{"formula": "hexagonal PdCoFe2", "sg": "P-6m2, No. 187", "xc": "DFT-PBEsol", "unit-cell volume (4 atoms) [Å³]": 48.26, "volume per atom [Å³]": 12.07}